First-principles data

Task: estimate the DFT (PBEsol) result for Ti3MoN2 (#12).
Answer: volume 12.1 A^3/atom

Task: estimate the r²SCAN+rVV10 result for C10H15ClN4O4 (#4).
Answer: volume 8.7 A^3/atom

Q: What does r2SCAN meta-GGA give for SrCaMgPAs (#36) (at 1 GPa)?
A: The volume is 25.4 A^3/atom.

Task: estimate the r²SCAN+rVV10 result for CdZn3Se3Te (R3m).
Answer: volume 25.2 A^3/atom

Task: estimate the r2SCAN meta-GGA result for YAgMo2O8 (P-1).
Answer: volume 13.1 A^3/atom

Q: What does optB88-vdW give for Hf2GaSb3 (#115) (at 3 GPa)?
A: The volume is 21.9 A^3/atom.

Q: What does DFT (PBEsol) give for NaAgHgSiSeTe3 (#1)?
A: The volume is 29.2 A^3/atom.

Q: What does HSE06 hybrid DFT give for SrSe3 (#113)?
A: The volume is 26.2 A^3/atom.